Simulation summary

According to r²SCAN, a random substitutional alloy of Zn$_{0.625}$Cu$_{0.375}$WO$_4$ in P2/c, No. 13 has a heat of formation of -2.00 eV atom⁻¹.